HSE06 gives rhombohedral CdGa4SSb4 in R3m, no. 160 a heat of formation of -0.35 eV per atom.